First-principles data

When Mg5Cd5Y2 (space group Pmmm) (1 + 1 superlattice) is calculated with r²SCAN, the mean Cd–neighbor distance (12 nearest neighbors) is 3.190 Å.